Simulation summary

We ran PBEsol on orthorhombic NiYS3 (Pnma) ((001) plane strained biaxially by -1%) and found that its longest distance from Ni to its first shell of neighbours is 2.327 Å and its strain normal to the (001) plane is 2.430 %.